O6Sr3W (P21/c, No. 14) by r²SCAN+U => unit cell volume (Z = 4) 572.8 Å³
C2CdGaSc (P-4m2, No. 115) by DFT (PBEsol) => unit cell volume (Z = 1) 77.61 Å³